Computed values

Calculations on tetragonal LaPt2 (I41/amd, #141) with r²SCAN yield a cell volume V of 278.2 Å³ and a number of formula units Z of 4.
Calculations on orthorhombic HfMoZr6O16 (I222, #23) with SevenNet-l3i5 (machine-learned potential) yield a cell volume (48 atoms) of 703.3 Å³.
Calculations on rhombohedral Sr2RuGa (R3m, #160) with HSE06 yield a unit cell volume (hexagonal axes, 12 atoms) of 397.3 Å³ and a volume per atom of 33.11 Å³.
With PBE, we obtain for monoclinic Ge2BiSbTeSe4 (Cm, #8) a volume of the unit cell (Z = 2) of 530.2 Å³.
With r²SCAN, we obtain for orthorhombic Ca2AlCrO5 (Ima2, #46) a volume of the unit cell (36 atoms) of 422.6 Å³.
Calculations on orthorhombic GdNiSi2 (Cmcm, #63) with r²SCAN yield a cell volume V of 262.1 Å³, a number of formula units Z of 4 and a volume per atom of 16.38 Å³.
Calculations on tetragonal Sc3Ir2Zn (P4/mmm, #123) with r²SCAN yield a volume of the conventional unit cell of 103.0 Å³, a number of atoms in the cell of 6 and a volume per atom of 17.16 Å³.
Calculations on tetragonal Rb3TcH8 (I-42m, #121) with r²SCAN yield a cell volume of 355.0 Å³ and a number of atoms in the cell of 24.
Calculations on Cd3Hg3S4Se2 (P3m1) with Stillinger-Weber (force field) yield a unit cell volume of 311.3 Å³ and a number of atoms in the cell of 12.
Calculations on rhombohedral AuSbTeSe (R3m, #160) with PET-OMAD-S (machine-learned potential) yield a cell volume V (hexagonal axes, Z = 3) of 290.7 Å³.
With SevenNet-l3i5 (machine-learned potential), we obtain for CaCH2O3Cl (C2/m) a cell volume V (Z = 4) of 394.2 Å³.
Calculations on tetragonal La2TaN3S (P4/nmm, #129) with PBE yield a unit cell volume (Z = 2) of 234.8 Å³.
Calculations on WS2 (Fd-3m) with PBEsol yield a unit cell volume (48 atoms) of 805.7 Å³.
Calculations on ScNi2Ga2 (I4/mmm) with SevenNet-0 (machine-learned potential) yield a unit cell volume (10 atoms) of 153.0 Å³.
Calculations on tetragonal VPt (P4/mmm, #123) with optB86b-vdW yield a conventional cell volume of 28.06 Å³, a number of atoms in the cell of 2 and a volume per atom of 14.03 Å³.
Calculations on chalcopyrite cadmium tin arsenide with r2SCANh yield a cell volume of 449.9 Å³ and a number of formula units Z of 4.
With r²SCAN, we obtain for cubic Sr6Ga7O16 (I-43d, #220) a unit cell volume (116 atoms) of 2027 Å³.
Calculations on ScGaC (Cmcm) with r²SCAN yield a unit-cell volume (12 atoms) of 166.1 Å³.
Calculations on triclinic ordered BaAl0.5Ga1.5O4 (P1, #1) with r²SCAN yield a unit-cell volume (14 atoms) of 218.8 Å³ and a volume per atom of 15.63 Å³.
With r2SCAN+D3(BJ)-ATM, we obtain for rhombohedral CIn4Cl6O (R3m, #160) a unit cell volume (hexagonal axes, 36 atoms) of 1092 Å³.
With PBEsol, we obtain for orthorhombic CdZnSn4O10 (Amm2, #38) a unit cell volume of 437.1 Å³ and a number of formula units Z of 2.
With HSE06, we obtain for wurtzite-stannite Cu2HgGeS4 a unit cell volume of 322.8 Å³ and a number of formula units Z of 2.
Calculations on MgIn2S4 (Imma) with SCAN yield a unit cell volume (Z = 4) of 618.2 Å³.
Calculations on orthorhombic Sc6Ru5Ag (Immm, #71) with r²SCAN yield a cell volume V (24 atoms) of 403.9 Å³ and a volume per atom of 16.83 Å³.